DFT results

FePd3 in P4/mmm by DFT-r2SCAN => unit cell volume 57.56 Å³, number of formula units Z 1
Li3NbS2Se2 in Cmm2 by DFT-PBEsol => unit cell volume (16 atoms) 454.1 Å³
Ti3FeRh2 in P4/mmm by HSE03 => unit cell volume 84.10 Å³, number of formula units Z 1
Ba2PbTiO6 in Amm2 by DFT-r2SCAN => unit cell volume (Z = 2) 292.0 Å³, volume per atom 14.60 Å³
Ba2UTiO6 in Fm-3m by DFT-r2SCAN => unit cell volume (40 atoms) 592.8 Å³
RuNb3C2N2 in P3m1 by DFT-HSE06 => unit cell volume 85.72 Å³, number of atoms in the cell 8
In2AuSb in F-43m by DFT-PBEsol => unit cell volume 375.2 Å³, number of atoms in the cell 16, volume per atom 23.45 Å³
AgSn3Te4 in R-3m by r²SCAN+rVV10 => unit cell volume (hexagonal axes) 704.2 Å³, number of formula units Z 3